Ru2SeS3 in P21, V on Ru's site
functional: the study of a defect (r2SCAN, against HSE06's band edges)
defect formation energy at mid-gap under the most favorable growth conditions: 0.66 eV
mid-gap defect formation energy minimised over sites and allowed chemical potentials: 0.66 eV

Pb5Zr2Ti3O15 in Pmm2, interstitial H
functional: the study of a defect (r2SCAN, against HSE06's band edges)
defect formation energy at mid-gap under the most favorable growth conditions: 0.35 eV

tetragonal AgCuCdGeSe4 in I-4, tetragonal, H at an interstitial site (H_i)
functional: the study of a defect (r2SCAN, against HSE06's band edges)
defect formation energy at mid-gap under the most favorable growth conditions: 1.33 eV

cubic ordered InAs0.25P0.75 in P-43m, cubic, Be at an interstitial site (Be_i)
functional: the study of a defect (r2SCAN+rVV10, against HSE06's band edges)
defect formation energy at mid-gap under the most favorable growth conditions: 1.57 eV
ΔEf of the interstitial (EF at mid-gap, μ of the pure element): 1.49 eV

Zn2TaN3 in Cmc21, interstitial Li
functional: the study of a defect (r2SCAN, against HSE06's band edges, with one trapped carrier's self-interaction removed)
defect formation energy at mid-gap under the most favorable growth conditions: 1.32 eV
ΔEf of the interstitial (EF at mid-gap, μ of the pure element): -0.20 eV

rhombohedral ordered Cd0.8Zn0.2Te in R3m, rhombohedral, Cd vacancy (VCd)
functional: the study of a defect (r2SCAN+rVV10, against HSE06's band edges, with one trapped carrier's self-interaction removed)
defect formation energy at mid-gap under the most favorable growth conditions: 0.90 eV

BaTi3O7 in C2/c, interstitial H
functional: the study of a defect (r2SCAN, against HSE06's band edges, with one trapped carrier's self-interaction removed)
defect formation energy at mid-gap under the most favorable growth conditions: -0.38 eV

rhombohedral Ga7Te10 in R32, rhombohedral, H at an interstitial site (H_i)
functional: the study of a defect (r2SCAN+rVV10, against HSE06's band edges)
defect formation energy at mid-gap under the most favorable growth conditions: 1.37 eV

Be2Si2AsP3 in C2, interstitial Ga
functional: the study of a defect (r2SCAN, against HSE06's band edges)
defect formation energy at mid-gap under the most favorable growth conditions: 3.69 eV
ΔEf of the interstitial (EF at mid-gap, μ of the pure element): 3.37 eV

monoclinic hafnium(IV) oxide, Ag at an interstitial site (Ag_i)
functional: the study of a defect (r2SCAN, against HSE06's band edges)
defect formation energy at mid-gap under the most favorable growth conditions: 4.51 eV
ΔEf of the interstitial (EF at mid-gap, μ of the pure element): 4.51 eV

Ga4SnSb2Se in I-42m, P on Se's site
functional: the study of a defect (r2SCAN+rVV10, against HSE06's band edges)
defect formation energy at mid-gap under the most favorable growth conditions: 0.06 eV

tetragonal In2AlP3 in I-4m2, tetragonal, Fe-on-Al substitution (FeAl)
functional: the study of a defect (r2SCAN, against HSE06's band edges)
defect formation energy at mid-gap under the most favorable growth conditions: 1.38 eV
mid-gap defect formation energy minimised over sites and allowed chemical potentials: 1.38 eV

tetragonal MgGa2GeN4 in I-42m, tetragonal, Ni at an interstitial site (Ni_i)
functional: the study of a defect (r2SCAN, against HSE06's band edges)
defect formation energy at mid-gap under the most favorable growth conditions: 4.54 eV
ΔEf of the interstitial (EF at mid-gap, μ of the pure element): 3.89 eV

moganite (silicon(IV) oxide), Cr-on-Si substitution (CrSi)
functional: the study of a defect (r2SCAN, against HSE06's band edges)
defect formation energy at mid-gap under the most favorable growth conditions: 1.39 eV

trigonal boron nitride in P3m1, trigonal, C-on-N substitution (CN)
functional: the study of a defect (r2SCAN+rVV10, against HSE06's band edges, with one trapped carrier's self-interaction removed)
defect formation energy at mid-gap under the most favorable growth conditions: 0.51 eV

HfSnO3 in P21/c, In on Sn's site
functional: the study of a defect (r2SCAN+rVV10, against HSE06's band edges)
defect formation energy at mid-gap under the most favorable growth conditions: 0.49 eV